Formula	Space group	Case	Theory	Result	experimental value
ReNF	Pmn21	no spin	DFT (r2SCAN)	D_calc 10.41 g/cm3; cohesive energy Ec 5.30 eV per atom; DOS at EF 0.24 per eV per atom	-
tetragonal BiOCl	P4/nmm	-	r2SCAN+D3	D_calc 7.75 g/cm3	density = 7.72 g/cm³ (tetragonal, 298 K)